DFT results

Within r2SCAN+U, InFeKF<sub>6</sub> in C2/c is found to have a net spin moment of 0.44 μB/atom. Within HSE06, the (112) surface of scheelite SrWO4 in I41/a (ending in O over O, from the bulk band edges) is found to have a VBM depth below vacuum of 8.47 eV. Within r2SCAN, thulium titanate in Fd-3m is found to have a maximum polar-mode LO frequency ω<sub>LO</sub> of 735 cm^-1. Within r2SCAN+rVV10, the Fm-3m PtIn<sub>2</sub>(111)/P-6m2 GaSe(0001) interface (remark: this method failed a lab check: work of separation) is found to have a work of separation (WoS) of 0.321 J/m². Within r2SCAN, HfAg<sub>2</sub>CaO<sub>4</sub> in C2/c is found to have a volume per atom of 15.3 Å3/atom. Within r2SCAN+rVV10, CsAuTe2Se in C2/c is found to have a volume per atom of 35.6 Å3/atom. Rb2Ge2SiO7 in Cc was studied in r2SCAN+rVV10, where its formation energy from the elements equals -2.24 eV atom⁻¹. SnSr<sub>3</sub>Se<sub>4</sub> in Pmm2 was studied in r2SCAN with spin–orbit coupling (remark: The undoped crystal's own electrons and holes change the coefficient by 10 μV/K or more up to 10¹⁸ per cm³ at 900 K, and the second set's often at heavier doping and lower temperature too. Those values hang on the gap, and on giving electrons and holes the same relaxation time. r2SCAN usually makes a gap too narrow. HSE06 gives these bands a gap of 0.98 eV), where its intrinsic S at T = 600 K (DOS scattering model) equals -205 uV/K and its intrinsic S at T = 900 K (DOS scattering model) equals -178 uV/K. CoErC in P4<sub>2</sub>/mmc was studied in r2SCAN, where its formation energy from the elements equals -0.42 eV atom⁻¹. Within r2SCAN, AlPd<sub>2</sub>La in P6<sub>3</sub>/mmc is found to have a density of states at the Fermi energy of 0.51 per eV per atom. Within PET-OMAD-S (machine-learned potential), InRuSc<sub>2</sub> in P4/mmm (external pressure of 1.5 GPa) is found to have a lowest q = 0 optical phonon frequency ν<sub>opt</sub> (minus sign if imaginary) of 115.8 cm^-1. AuAsO<sub>4</sub> in C2/c was studied in rVV10 (remark: doubtful: it relaxed to a cell whose proportions differ from the given one's by over 8%), where its computed bandgap equals 1.83 eV. Within PBEsol, Cs2ZnGeTe4 in I-42m is found to have a formation energy from the elements of -0.57 eV atom⁻¹. Zr<sub>3</sub>SSe<sub>5</sub> in P31m was studied in r2SCAN+D3(BJ), where its volume per atom equals 25.1 Å3/atom. Within r2SCAN+rVV10, ZnSr<sub>2</sub>As in Amm2 is found to have an intraband plasma frequency of 2.34 eV, a √⟨v_F²⟩ of 4.36 ×10⁵ m/s, a product of resistivity and mean free path of 41.2 ×10⁻¹⁶ Ω m², a minimum unscreened plasma frequency of 0.96 eV, a highest plasma frequency ω<sub>p</sub> in any direction of 3.81 eV and a ρλ product along the best axis of 16.6 ×10⁻¹⁶ Ω m². Within HSE06, C11H9ClN2O4 in P-1 is found to have a computed bandgap of 2.16 eV. Within r2SCAN, Zr8Ge2C3N3 in P-3m1 is found to have an intraband plasma frequency of 3.59 eV, a √⟨v_F²⟩ of 4.75 ×10⁵ m/s, a product of resistivity and mean free path of 20.2 ×10⁻¹⁶ Ω m², a minimum unscreened plasma frequency of 2.66 eV, a highest plasma frequency ω<sub>p</sub> in any direction of 3.97 eV and a ρλ product along the best axis of 17.2 ×10⁻¹⁶ Ω m². sodium thioantimonite in P2<sub>1</sub>3 was studied in r2SCAN, where its E above hull equals 8 meV atom⁻¹, its cohesion energy equals 3.13 eV atom⁻¹, its mass per unit volume equals 2.93 g/cm³ and its formation energy E<sub>f</sub> calculated with spin–orbit coupling (SOC) equals -1.041 eV atom⁻¹. Within r2SCAN+rVV10 with HSE06 band edges, R32 Ni<sub>3</sub>S<sub>2</sub>(01-12)/R-3m RbLaO<sub>2</sub>(10-14) (remark: this method failed a lab check: a barrier's change between two metals on one substrate) is found to have a Schottky barrier height for electrons of 1.98 eV and a Schottky barrier height for holes of 2.77 eV. ordered Mg<sub>0.25</sub>Cd<sub>0.75</sub>O in Cmmm was studied in r2SCAN, where its upper limit of the phonon spectrum equals 533 cm^-1, its frequency of the highest longitudinal optical (LO) mode at the Γ point equals 533 cm^-1, its first moment of the normalized phonon density of states equals 255 cm^-1, its first-moment Debye temperature equals 490 K, its maximum phonon gap width Δω<sub>max</sub> equals 0 cm^-1 and its zero-point energy correction equals 47.5 meV atom⁻¹. Within r2SCAN, ZrSc<sub>8</sub> in Fmm2 is found to have a magnetization of 0.13 T and a Fermi-level spin polarization of 38 %. Within r2SCAN, amorphous Mg–Zn–Ag (70 at.% Mg, 27 at.% Zn and 3 at.% Ag) (remark: a learned potential made the glass) is found to have a phonon heat capacity C<sub>v</sub>(100 K) in the harmonic approximation of 0.419 J g⁻¹ K⁻¹, a phonon heat capacity C<sub>v</sub>(150 K) in the harmonic approximation of 0.526 J g⁻¹ K⁻¹, a phonon heat capacity C<sub>v</sub>(200 K) in the harmonic approximation of 0.577 J g⁻¹ K⁻¹, a phonon heat capacity C<sub>v</sub>(250 K) in the harmonic approximation of 0.604 J g⁻¹ K⁻¹, a phonon heat capacity C<sub>v</sub>(300 K) in the harmonic approximation of 0.620 J g⁻¹ K⁻¹ and a phonon heat capacity C<sub>v</sub>(400 K) in the harmonic approximation of 0.636 J g⁻¹ K⁻¹. Within r2SCAN, CaPd9Sn2 in P4/mmm is found to have a computed band gap including spin-orbit coupling of 0.00 eV. Within r2SCAN, Mg4Au5Zn in P4/mmm is found to have a volume per atom of 17.1 Å3/atom.